Calculated properties

We ran r2SCAN on MgPd14Au (Amm2) and found that its magnetic moment is 0.25 Bohr magnetons per atom. We ran r²SCAN+U on Bi2NiO6 (P4_2/mnm) and found that its magnetic moment is 0.00 Bohr magnetons per atom. When Mg7In4 (C2/m) is calculated with r2SCAN, the magnetic moment is 0.00 Bohr magnetons per atom. We ran r2SCAN on LiNpS2 (I41/amd) and found that its magnetic moment is 1.00 Bohr magnetons per atom. When D019 WCo3 (P63/mmc) (+1.2% biaxial strain in the (0001) plane) is calculated with MS-PBEl, the magnetic moment is 0.29 Bohr magnetons per atom. When HfMoRu (Pnma) is calculated with r2SCAN, the magnetic moment is 0.00 Bohr magnetons per atom. We ran r2SCAN on the (10-11) surface of manganese monogermanide (P6/mmm) (10.8 Å film) and found that its magnetic moment is 1.46 Bohr magnetons per atom. We ran r2SCAN on V6WO14 (P4_2/mnm) (remark: the magnetic order is undecided) and found that its magnetic moment is 0.38 Bohr magnetons per atom.